- amorphous (Al2O3)0.6(TeO2)0.4: r²SCAN+rVV10 (remark: a learned potential made the glass) vibrational entropy at room temperature 1.92 k_B per atom, phonon zero-point energy 82.8 meV/atom
- orthorhombic GaAlAsSb in No. 25: PET-OMAD-S (machine-learned potential) lowest q = 0 optical phonon frequency ν_opt (minus sign if imaginary) 69.44 cm⁻¹, average linear CTE at room temperature 4.816 ppm/°C, Grüneisen coefficient at a temperature of 300 K 0.544, isobaric heat capacity Cp at room temperature 92.40 J/(mol K), S at 298.15 K 133.92 J/(mol K)
- orthorhombic Ca2GaSnN3 in No. 62: PET-MAD, harmonic, at constant volume, on a structure that the potential relaxed and DFT didn't MLIP harmonic CV(298 K) 144.2 J/(mol K)
- TiVGa2 in P4/mmm: r2SCAN formation energy relative to the convex hull 17 meV/atom, cohesive energy Ec 4.17 eV/atom, DOS at the Fermi level 0.47 per eV per atom, bare linear specific-heat coefficient γb 4.40 mJ/(mol K²), ρ_calc 6.65 g cm⁻³